Within r2SCAN-L, Ga₃PtSc₃Si₂ (P6̄2m) is found to have a cell volume V of 152.2 Å³, a number of formula units Z of 1 and a volume per atom of 16.91 Å³.